Calculated properties

Fe5(PO4)3(OH) [P21] / r2SCAN+U / unit cell volume (44 atoms): 457.2 Å³ / volume per atom: 10.39 Å³